First-principles data

r2SCAN+rVV10 predicts that Gd2O3 (110) on GdAlO3 (001) has an ideal work of separation (W_sep) of 2.06 J/m^2, a shortest interatomic distance across the interface of 2.19 Å and an interface dipole potential of -2.26 eV.
r2SCAN+rVV10 predicts that LiCl (100) on Ba2ZnBi2 (010) has an ideal work of separation (W_sep) of 0.332 J/m^2, a shortest interatomic distance across the interface of 2.96 Å and an interface dipole potential of -0.449 eV.
r2SCAN+rVV10 predicts that Fm-3m MgO(100) on P63/mmc MoTe2(0001) has an ideal work of separation (W_sep) of 0.419 J/m^2, a shortest interatomic distance across the interface of 3.25 Å and an interface dipole potential of -0.0145 eV.
r2SCAN+rVV10 gives Sr3SnO (110) on WN (10-10) an ideal work of separation (W_sep) of 1.29 J/m^2, a shortest interatomic distance across the interface of 2.58 Å and a work function of Sr3SnO minus that of WN of -3.20 eV.
r2SCAN+rVV10 predicts that ThS2 (001) on ThSe2 (001) has an ideal work of separation (W_sep) of 1.64 J/m^2, a shortest interatomic distance across the interface of 2.81 Å and an interface dipole potential of -0.278 eV.
r2SCAN+rVV10 predicts that Mo2N (100) on MgTiO3 (0001) (remark: this method failed a lab check: work of separation) has an ideal work of separation (W_sep) of 0.855 J/m^2.
r2SCAN+rVV10 gives KCl (100) on KPrS2 (10-14) an ideal work of separation (W_sep) of 0.599 J/m^2, a shortest interatomic distance across the interface of 3.04 Å and an interface dipole potential of -0.851 eV.
r2SCAN+rVV10 gives Sn (110) on ZnAs (001) (remark: this method failed a lab check: work of separation) an ideal work of separation (W_sep) of 0.821 J/m^2.
r2SCAN+rVV10 predicts that LiCl (100) on hexagonal CdSe (10-10), fit 2 has an ideal work of separation (W_sep) of 0.304 J/m^2, a shortest interatomic distance across the interface of 2.64 Å and an interface dipole potential of -0.666 eV.
r2SCAN+rVV10 predicts that AlInP2 (112) [zincblende (110)] on Cu3TaSe4 (110) has an ideal work of separation (W_sep) of 0.902 J/m^2, a shortest interatomic distance across the interface of 2.19 Å and an interface dipole potential of 0.453 eV.
r2SCAN+rVV10 predicts that LaBi (100) on CdCl2 (0001) (remark: this method failed a lab check: work of separation) has an ideal work of separation (W_sep) of 0.259 J/m^2.
r2SCAN+rVV10 predicts that Ta2Te3 (20-1) on Ni (110) has an ideal work of separation (W_sep) of 1.50 J/m^2, a shortest interatomic distance across the interface of 2.45 Å and a work function of Ta2Te3 minus that of Ni of 0.45 eV.
r2SCAN+rVV10 predicts that LaTe (100) on MgPd (100), fit 3 has an ideal work of separation (W_sep) of 1.97 J/m^2, a shortest interatomic distance across the interface of 2.85 Å and a work function of LaTe minus that of MgPd of -1.49 eV.
r2SCAN+rVV10 gives BaB2Se6 (001) on BeF2 (10-11) an ideal work of separation (W_sep) of 0.426 J/m^2, a shortest interatomic distance across the interface of 2.31 Å and an interface dipole potential of -0.0769 eV.
r2SCAN+rVV10 predicts that hexagonal Co (0001) on ErMg (110) has an ideal work of separation (W_sep) of 3.32 J/m^2, a shortest interatomic distance across the interface of 2.51 Å and a work function of Co minus that of ErMg of 1.24 eV.
r2SCAN+rVV10 gives Pd (111) deposited on wurtzite-type BeO (11−20) (remark: this method failed a lab check: a work of adhesion's change between two substrates) a separation work of 0.94 J/m^2, a Wad (capped at 2γ_metal) of 0.94 J/m^2 and a contact angle θ of 120 °.
r2SCAN+rVV10 predicts that SiC (110) (F-43m) on SrMg2Bi2 (0001) has an ideal work of separation (W_sep) of 1.58 J/m^2, a shortest interatomic distance across the interface of 2.14 Å and an interface dipole potential of 1.45 eV.
r2SCAN+rVV10 gives Na2PtO2 (011) on rhombohedral Al2O3 (01-12) an ideal work of separation (W_sep) of 0.764 J/m^2, a shortest interatomic distance across the interface of 1.87 Å and an interface dipole potential of -2.18 eV.
r2SCAN+rVV10 predicts that Sr2ZnN2 (001) on cubic CdSe (100) has an ideal work of separation (W_sep) of 0.93 J/m^2, a shortest interatomic distance across the interface of 2.16 Å and an interface dipole potential of -2.46 eV.
r2SCAN+rVV10 gives TaNi2 (110) on Bi2Te3 (0001) (remark: this method failed a lab check: work of separation) an ideal work of separation (W_sep) of 1.50 J/m^2.
r2SCAN+rVV10 predicts that Tm (10-11) on BaGeF6 (11-20) (remark: this method failed a lab check: work of separation) has an ideal work of separation (W_sep) of 4.00 J/m^2.
r2SCAN+rVV10 predicts that I-4 Ti3Ge(110) on P63/mmc Ti(0001) has an ideal work of separation (W_sep) of 3.77 J/m^2, a shortest interatomic distance across the interface of 2.65 Å and a work function of Ti3Ge minus that of Ti of -0.92 eV.
r2SCAN+rVV10 gives ScNi2 (111) on TaB2 (10-11) an ideal work of separation (W_sep) of 4.17 J/m^2, a shortest interatomic distance across the interface of 2.04 Å and a work function of ScNi2 minus that of TaB2 of 0.32 eV.
r2SCAN+rVV10 gives LaH2 (111) on CaMg2Sb2 (0001) (remark: this method failed a lab check: work of separation) an ideal work of separation (W_sep) of 0.96 J/m^2.